Y₂Hf₄Al₃N₃ [C2/c]; DFT (r2SCAN); nearest-neighbour Hf–N distance: 2.20 angstrom; nearest-neighbour Y–N distance: 2.48 angstrom; shortest Al–Al bond length: 2.84 angstrom
Na₃Ag₃MgBr₈ [R3̄m]; r2SCAN+rVV10; nearest-neighbour Mg–Br distance: 2.71 angstrom; nearest-neighbour Ag–Br distance: 2.87 angstrom; nearest-neighbour Na–Br distance: 2.92 angstrom
BaIr₂Al₃ [Cmcm]; DFT (r2SCAN); nearest-neighbour Ir–Al distance: 2.50 angstrom; nearest-neighbour Ba–Al distance: 3.32 angstrom
scandium monochloride [R3̄m]; r2SCAN+rVV10; nearest-neighbour Sc–Cl distance: 2.58 angstrom
Ca6AsP2Br3 [C2/m]; r2SCAN+rVV10; nearest-neighbour Ca–P distance: 2.82 angstrom; nearest-neighbour Ca–As distance: 2.87 angstrom; nearest-neighbour Ca–Br distance: 3.15 angstrom
PbHg₃Br₈ [C2/m]; r2SCAN+rVV10; nearest-neighbour Hg–Br distance: 2.52 angstrom; nearest-neighbour Pb–Br distance: 2.97 angstrom
BaPt₂As₂ [C2/m]; DFT (r2SCAN); nearest-neighbour Pt–As distance: 2.50 angstrom; nearest-neighbour Ba–As distance: 3.42 angstrom
Sr₂MgH₆ [P3̄m1]; DFT (r2SCAN); nearest-neighbour Mg–H distance: 1.94 angstrom; nearest-neighbour Sr–H distance: 2.56 angstrom
Pd₅In₂Bi [I4/mmm]; DFT (r2SCAN); nearest-neighbour Pd–In distance: 2.72 angstrom; nearest-neighbour Pd–Bi distance: 2.87 angstrom; shortest Pd–Pd bond length: 2.87 angstrom
BaCa₂Au₉ [R3̄m]; DFT (r2SCAN); shortest Au–Au bond length: 2.78 angstrom; nearest-neighbour Ca–Au distance: 3.27 angstrom; nearest-neighbour Ba–Au distance: 3.29 angstrom
Cs₂TlAcBr₆ [P2₁/c]; r2SCAN+rVV10; nearest-neighbour Ac–Br distance: 3.02 angstrom; nearest-neighbour Tl–Br distance: 3.22 angstrom; nearest-neighbour Cs–Br distance: 3.60 angstrom
Sb₃O(PO₄)₃ [P2₁/m]; DFT (r2SCAN); nearest-neighbour P–O distance: 1.51 angstrom; nearest-neighbour Sb–O distance: 1.92 angstrom
RhSnS [P2₁/c]; DFT (r2SCAN); nearest-neighbour Rh–S distance: 2.34 angstrom; nearest-neighbour Sn–S distance: 2.61 angstrom
CoRuRh6 [P4/mmm]; DFT (r2SCAN); nearest-neighbour Co–Rh distance: 2.66 angstrom; shortest Rh–Rh bond length: 2.67 angstrom; nearest-neighbour Ru–Rh distance: 2.67 angstrom
NiCoFeF₆ [P4₂nm]; r2SCAN+U; nearest-neighbour Ni–F distance: 1.99 angstrom; nearest-neighbour Co–F distance: 2.01 angstrom; nearest-neighbour Fe–F distance: 2.02 angstrom
Zr4Sb3 [I-43d]; DFT (r2SCAN); nearest-neighbour Zr–Sb distance: 2.94 angstrom
Sc₃ZrP₄ [Cmmm]; DFT (r2SCAN); nearest-neighbour Sc–P distance: 2.65 angstrom; nearest-neighbour Zr–P distance: 2.65 angstrom
vanadomalayaite (CaVSiO₅); r2SCAN+U; nearest-neighbour Si–O distance: 1.63 angstrom; nearest-neighbour V–O distance: 1.81 angstrom; nearest-neighbour Ca–O distance: 2.32 angstrom
lanthanum sulfide [P2₁/m]; r2SCAN+rVV10; nearest-neighbour La–S distance: 2.79 angstrom
CaMg₅Sn₆ [Immm]; DFT (r2SCAN); nearest-neighbour Mg–Sn distance: 3.11 angstrom; nearest-neighbour Ca–Sn distance: 3.24 angstrom
Ba3Ir4Zn4 [I-43m]; DFT (r2SCAN); nearest-neighbour Ir–Zn distance: 2.51 angstrom; nearest-neighbour Ba–Zn distance: 3.25 angstrom
Sr2Fe2F10·H2O [Cmce]; r2SCAN+U; nearest-neighbour O–H distance: 0.98 angstrom; nearest-neighbour H–F distance: 1.63 angstrom; nearest-neighbour Fe–F distance: 1.91 angstrom; nearest-neighbour Sr–F distance: 2.47 angstrom
WPt₄Cu [C2/m]; DFT (r2SCAN); nearest-neighbour Pt–Cu distance: 2.67 angstrom; nearest-neighbour W–Pt distance: 2.68 angstrom
Lu₃Tl₅ [Cmcm]; DFT (r2SCAN); nearest-neighbour Lu–Tl distance: 3.05 angstrom
Sr2Au2SbP [P-6m2]; r2SCAN+rVV10; nearest-neighbour Au–P distance: 2.62 angstrom; nearest-neighbour Au–Sb distance: 2.62 angstrom; nearest-neighbour Sr–Au distance: 3.31 angstrom
Ti2TaB [Cmcm]; DFT (r2SCAN); nearest-neighbour Ti–B distance: 2.36 angstrom; nearest-neighbour Ta–B distance: 2.40 angstrom
NaCaHoBr₆ [P3̄1c]; r2SCAN+rVV10; nearest-neighbour Ho–Br distance: 2.78 angstrom; nearest-neighbour Ca–Br distance: 2.88 angstrom; nearest-neighbour Na–Br distance: 2.97 angstrom
ordered Ti₇Ta₀.₅Nb₀.₅ [Amm2]; DFT (r2SCAN); shortest Ti–Ti bond length: 2.63 angstrom; nearest-neighbour Ti–Nb distance: 2.66 angstrom; nearest-neighbour Ti–Ta distance: 2.83 angstrom
CsNpPo2 [P63/mmc]; r2SCAN+rVV10; nearest-neighbour Np–Po distance: 3.26 angstrom; nearest-neighbour Cs–Po distance: 3.85 angstrom
SrCaNi [P2₁/m]; r2SCAN+rVV10; shortest Ni–Ni bond length: 2.28 angstrom; nearest-neighbour Ca–Ni distance: 2.80 angstrom; nearest-neighbour Sr–Ni distance: 3.05 angstrom
TiVMoCo [P4mm]; DFT (r2SCAN); nearest-neighbour V–Mo distance: 2.59 angstrom; nearest-neighbour V–Co distance: 2.60 angstrom; nearest-neighbour Ti–Co distance: 2.61 angstrom
Mn₂Ni₃IrGa₂ [P4̄m2]; DFT (r2SCAN); nearest-neighbour Mn–Ni distance: 2.50 angstrom; nearest-neighbour Ni–Ga distance: 2.51 angstrom; nearest-neighbour Ir–Ga distance: 2.57 angstrom